Crystal  Space group  Method  Remark  Formation energy [eV per atom]
ordered AgInS1.5Te0.25Se0.25  P1  HSE  doubtful: it includes the strain energy of another functional's geometry  -0.52
Ag2SiS3  P21/c  r2SCAN+rVV10  -  -0.46
Li7Pt2Bi3  P-3m1  r2SCAN+D4  -  -0.54
Cs2S3 (dicesium trisulfide)  Cmc21  r²SCAN  -  -0.99
Zr2BAs  Cmcm  MS1  -  -0.81
pyrochlore terbium tin oxide  -  r²SCAN  -  -2.86
V7Ir  I4/mmm  MACE-MPA-0 (machine-learned potential)  -  -0.25
C2H6Cd3I6N2O2  Pnnm  r2SCAN+rVV10  -  -0.63
YPt5Ga2  Immm  r²SCAN  -  -0.82
CaGe2S4  Pnma  r²SCAN  -  -0.92
RbNaNpCl6  P-31c  r2SCAN+rVV10  -  -2.24
HfZr2Sn  P4/mmm  r²SCAN  -  -0.35
Cu3Cd2Zn  R-3m  r2SCAN+rVV10  -  -0.06
Ta4CN3  P2/m  HSE  -  -1.07
La8Ga7Si9  P-6m2  r2SCAN+rVV10  -  -0.80
TlHgO  C2/m  r2SCAN+rVV10  -  -0.50